First-principles data

At the r2SCAN level, Nb3Ru in Fm-3m shows a bare Drude plasma energy of 5.91 eV, a lowest plasmon energy of 10.92 eV, a plasmonic quality factor −ε1/ε2 at 633 nm of 0.31, an αs (opaque sample) of 30 %, a visible light transmittance of a 10 nm film of 13 % and an average interband ε₂ between 800 and 2500 nm of 70.
At the r2SCAN level, tetragonal FeZrP in P4/nmm shows a bare Drude plasma energy of 2.37 eV, a lowest principal unscreened plasma frequency of 2.10 eV, a lowest plasmon energy of 19.42 eV, a plasmonic quality factor −ε1/ε2 at 633 nm of 0.11, an αs (opaque sample) of 43 % and a visible light transmittance of a 10 nm film of 26 %.
At the r2SCAN level, tetragonal Ni10TmSi2 in P4/nmm shows a bare Drude plasma energy of 3.05 eV, a lowest principal unscreened plasma frequency of 2.79 eV, a lowest plasmon energy of 16.60 eV, a plasmonic quality factor −ε1/ε2 at 633 nm of 0.25, an αs (opaque sample) of 36 % and a visible light transmittance of a 10 nm film of 20 %.
According to r2SCAN, Y3Sc in Imm2 has a bare Drude plasma energy of 2.69 eV, a lowest principal unscreened plasma frequency of 2.38 eV, a lowest plasmon energy of 11.97 eV, a plasmonic quality factor −ε1/ε2 at 633 nm of 0.00, an αs (opaque sample) of 45 % and a visible light transmittance of a 10 nm film of 25 %.
According to r2SCAN, LaScAl in P4/nmm has a bare Drude plasma energy of 3.12 eV, a lowest principal unscreened plasma frequency of 1.72 eV, a lowest plasmon energy of 12.15 eV, a plasmonic quality factor −ε1/ε2 at 633 nm of 0.20, an αs (opaque sample) of 41 % and a visible light transmittance of a 10 nm film of 26 %.
According to r2SCAN, NdCu2Ge2 in I4/mmm has a bare Drude plasma energy of 5.16 eV, a lowest plasmon energy of 15.41 eV, a plasmonic quality factor −ε1/ε2 at 633 nm of 0.05, an αs (opaque sample) of 45 %, a visible light transmittance of a 10 nm film of 29 % and a width of the hyperbolic frequency range of 0.00 eV.
At the r2SCAN level, rhombohedral Ir3NiCa2 in R-3m shows a bare Drude plasma energy of 3.89 eV, a lowest principal unscreened plasma frequency of 2.84 eV, a plasmonic quality factor −ε1/ε2 at 633 nm of 0.58, an αs (opaque sample) of 33 %, a visible light transmittance of a 10 nm film of 19 % and a width of the hyperbolic frequency range of 0.00 eV.
According to r2SCAN, ScMg2Zr2 in I4/mmm has a bare Drude plasma energy of 3.14 eV, a lowest principal unscreened plasma frequency of 1.58 eV, a lowest plasmon energy of 14.06 eV, a plasmonic quality factor −ε1/ε2 at 633 nm of 0.18, an αs (opaque sample) of 39 % and a visible light transmittance of a 10 nm film of 21 %.
According to r2SCAN, tetragonal Al3Au4MgCa2 in P-4m2 has a bare Drude plasma energy of 5.16 eV, a lowest principal unscreened plasma frequency of 4.18 eV, a lowest plasmon energy of 8.37 eV, a plasmonic quality factor −ε1/ε2 at 633 nm of 1.1, an αs (opaque sample) of 25 % and a visible light transmittance of a 10 nm film of 32 %.
At the r2SCAN level, monoclinic Al8Cu2Co in C2/m shows a bare Drude plasma energy of 4.83 eV, a lowest principal unscreened plasma frequency of 4.07 eV, a lowest plasmon energy of 16.54 eV, a plasmonic quality factor −ε1/ε2 at 633 nm of 0.27, an αs (opaque sample) of 31 % and a visible light transmittance of a 10 nm film of 13 %.
According to r2SCAN, tetragonal ZnRu3Y4 in P4/mmm has a bare Drude plasma energy of 4.34 eV, a lowest principal unscreened plasma frequency of 3.94 eV, a lowest plasmon energy of 11.49 eV, a plasmonic quality factor −ε1/ε2 at 633 nm of 0.14, an αs (opaque sample) of 41 % and a visible light transmittance of a 10 nm film of 30 %.
According to r2SCAN, monoclinic Sc6CO5 in C2/m has a bare Drude plasma energy of 5.21 eV, a lowest principal unscreened plasma frequency of 5.05 eV, a lowest plasmon energy of 2.86 eV, a photon-energy span of the clear window above the plasmon of 0.32 eV, a plasmonic quality factor −ε1/ε2 at 633 nm of 3.8 and an αs (opaque sample) of 24 %.
At the r2SCAN level, tetragonal AgPd3 in I4/mmm shows a bare Drude plasma energy of 4.86 eV, a lowest principal unscreened plasma frequency of 4.23 eV, a lowest plasmon energy of 7.36 eV, a plasmonic quality factor −ε1/ε2 at 633 nm of 0.61, an αs (opaque sample) of 31 % and a visible light transmittance of a 10 nm film of 25 %.
According to r2SCAN, Pd4Al3 in R-3 has a bare Drude plasma energy of 5.98 eV, a lowest principal unscreened plasma frequency of 5.67 eV, a lowest plasmon energy of 16.99 eV, a plasmonic quality factor −ε1/ε2 at 633 nm of 1.3, an αs (opaque sample) of 28 % and a visible light transmittance of a 10 nm film of 50 %.
At the r2SCAN level, monoclinic Pd5Rh2La4 in P2/m shows a bare Drude plasma energy of 2.82 eV, a lowest principal unscreened plasma frequency of 2.63 eV, a lowest plasmon energy of 10.26 eV, an αs (opaque sample) of 49 %, a visible light transmittance of a 10 nm film of 24 % and a width of the hyperbolic frequency range of 0.00 eV.
According to r2SCAN, CdP3 in Pmmn has a bare Drude plasma energy of 4.14 eV, a lowest principal unscreened plasma frequency of 0.34 eV, a lowest plasmon energy of 2.10 eV, an interband transition threshold of 0.80 eV, a photon-energy span of the clear window above the plasmon of 0.00 eV and an αs (opaque sample) of 58 %.
At the r2SCAN level, cubic GeP2 in Pa-3 shows a bare Drude plasma energy of 4.69 eV, an αs (opaque sample) of 48 %, a visible light transmittance of a 10 nm film of 22 % and an average interband ε₂ between 800 and 2500 nm of 19.
According to r2SCAN, LuNiGe3 in Cmmm has a bare Drude plasma energy of 4.32 eV, a lowest principal unscreened plasma frequency of 2.57 eV, a lowest plasmon energy of 16.84 eV, an αs (opaque sample) of 44 %, a visible light transmittance of a 10 nm film of 21 % and a width of the hyperbolic frequency range of 0.00 eV.
According to r2SCAN, hexagonal InCuTb in P-62m has a bare Drude plasma energy of 3.63 eV, a lowest principal unscreened plasma frequency of 2.44 eV, a lowest plasmon energy of 13.29 eV, an αs (opaque sample) of 43 %, a visible light transmittance of a 10 nm film of 25 % and a width of the hyperbolic frequency range of 0.00 eV.
At the r2SCAN level, tetragonal ordered SrCu2As1.5P0.5 in P-4m2 shows a bare Drude plasma energy of 4.52 eV, a lowest principal unscreened plasma frequency of 2.36 eV, a lowest plasmon energy of 14.90 eV, an αs (opaque sample) of 49 %, a visible light transmittance of a 10 nm film of 60 % and a width of the hyperbolic frequency range of 0.26 eV.
According to r2SCAN, cubic Ru7Ti4Sb6 in Im-3m has a bare Drude plasma energy of 1.68 eV, a lowest plasmon energy of 20.05 eV, an αs (opaque sample) of 45 %, a visible light transmittance of a 10 nm film of 15 % and an average interband ε₂ between 800 and 2500 nm of 32.
According to r2SCAN, orthorhombic Cu5Ca2Si3 in Ibam has a bare Drude plasma energy of 3.83 eV, a lowest principal unscreened plasma frequency of 3.35 eV, a lowest plasmon energy of 14.33 eV, a plasmonic quality factor −ε1/ε2 at 633 nm of 0.88, an αs (opaque sample) of 32 % and a visible light transmittance of a 10 nm film of 40 %.
At the r2SCAN level, tetragonal AgNi2CoN in P4/mmm shows a bare Drude plasma energy of 3.25 eV, a lowest principal unscreened plasma frequency of 2.77 eV, a lowest plasmon energy of 14.53 eV, a plasmonic quality factor −ε1/ε2 at 633 nm of 0.02, an αs (opaque sample) of 49 % and a visible light transmittance of a 10 nm film of 36 %.
According to r2SCAN, tetragonal Ir4Rh4Fe in I4/mmm has a bare Drude plasma energy of 5.16 eV, a lowest principal unscreened plasma frequency of 4.81 eV, a plasmonic quality factor −ε1/ε2 at 633 nm of 0.77, an αs (opaque sample) of 21 %, a visible light transmittance of a 10 nm film of 9 % and a width of the hyperbolic frequency range of 0.00 eV.